Simulation summary

compound, space group, method, remark, result
tetragonal Zr₂Ni₂GaSb (zirconium nickel gallium antimonide), I4̄2d, HSE06, -, cell volume (24 atoms) 428.2 Å³; volume per atom 17.84 Å³
hexagonal intermetallic Ca₃Pt, P6₃/mmc, r2SCAN, -, cell volume (Z = 2) 226.7 Å³; volume per atom 28.34 Å³
tetragonal Cs₂AuF₄ (cesium gold fluoride), I4/mmm, PBEsol, -, cell volume 302.7 Å³; number of atoms in the cell 14
rhombohedral NbBSe, R3̄m, HSE06+D3(BJ), -, "cell volume (hexagonal axes, Z = 6) 253.1 Å³; volume per atom 14.06 Å³"
monoclinic Ga₂Al₂N₃As, Cm, r2SCAN, -, cell volume 216.1 Å³; number of atoms in the cell 16
hexagonal intermetallic Mg₄IrNiIn₂, P6̄m2, HSE06, -, cell volume (8 atoms) 151.3 Å³
rhombohedral Cr₁₂O₁₉ (chromium oxide), R3̄, r²SCAN+U, -, "cell volume (hexagonal axes, Z = 3) 1029 Å³"
orthorhombic intermetallic CrFePtNi, Pmm2, PBEsol, -, cell volume 48.53 Å³; number of formula units Z 1; volume per atom 12.13 Å³
cubic CuAlF₄ (copper aluminum fluoride), P4̄3m, PBEsol, -, cell volume 81.55 Å³; number of atoms in the cell 6
tetragonal intermetallic TiV₅Cr₂, I4/mmm, SevenNet-l3i5 (machine-learned potential), -, cell volume 212.1 Å³; number of atoms in the cell 16; volume per atom 13.26 Å³
rhombohedral intermetallic IrPt, R3̄m, r2SCAN, -, "cell volume (hexagonal axes, 6 atoms) 88.75 Å³; volume per atom 14.79 Å³"
tetragonal TlCaF₃ (thallium calcium fluoride), P4/nmm, HSE06, -, cell volume 182.6 Å³; number of atoms in the cell 10
Zr2B3, Cmcm, HSE06, -, cell volume 228.8 Å³; number of formula units Z 4; volume per atom 11.44 Å³
tetragonal intermetallic SmMn₂Sn₂, I4/mmm, r2SCAN, not the ground state, cell volume (10 atoms) 241.2 Å³
NbMo3Al4, I4mm, TM, -, cell volume (16 atoms) 249.2 Å³
tetragonal Al₂WN₄ (aluminum tungsten nitride), P4₁22, r2SCAN, -, cell volume 287.6 Å³; number of formula units Z 4